Calculated properties

[MACE-MPA-0 (machine-learned potential)] PdCo₄Ni (space group P3m1, no. 156): unit cell volume (6 atoms) = 70.98 Å³
[DFT-PBE] AlB2-type TiB2 (space group P6/mmm): unit cell volume (Z = 1) = 25.66 Å³
[DFT-r2SCAN] Ge₉Si (space group I4̄, no. 82): unit cell volume = 450.4 Å³, number of formula units Z = 2, volume per atom = 22.52 Å³
[r2SCAN+rVV10] HgRb₂GePo₄ (space group I4̄2m, no. 121): unit cell volume = 591.5 Å³, number of formula units Z = 2